Al11Sr3 (Immm); r²SCAN; elastic modulus c11: 103 GPa; elastic modulus c12: 35.3 GPa; elastic modulus c13: 37.9 GPa; elastic modulus c22: 95.7 GPa; elastic modulus c23: 35.0 GPa; elastic modulus c33: 93.2 GPa
Pt3Ti/Al2O3 interface; r²SCAN (remark: a learned potential made the glass; this method failed a lab check: effective work function on HfO₂); metal gate effective work function: 4.88 eV
TiO2(101) (I4_1/amd) with a tetragonal Ti4O5(101) overlayer; r²SCAN+rVV10 (remark: this method failed a lab check: work of separation); work of separation (WoS): 2.63 J/m2
Y3Fe2CoNi6 (R-3m); r²SCAN + spin-orbit coupling; MAE density: -0.43 MJ/m³; magnetocrystalline anisotropy (MCA): -0.16 meV per magnetic atom; spin magnetization μ₀M: 0.50 T
Zn3Au2Pd2 (C2/m); r²SCAN; R(450 nm): 54 %; R(550 nm): 62 %; R(633 nm): 69 %; R(650 nm): 70 %
Al3Pd12Nb (P4/mmm); r²SCAN; optical dielectric constant (real part, 633 nm): -3.3; imaginary relative permittivity (2nk) at 633 nm: 37
C8H10Cd2N4O10S (P-1); r²SCAN+rVV10; E above hull: 131 meV atom⁻¹; energy of cohesion: 4.71 eV atom⁻¹; density ρ: 2.62 g/cm³
SnGaCu (F-43m); PET-OMAD-S (machine-learned potential); longitudinal sound velocity vl (polycrystalline): 3.541 km s⁻¹; isotropic aggregate VS: 1.438 km s⁻¹; Debye temperature (elastic): 182.7 K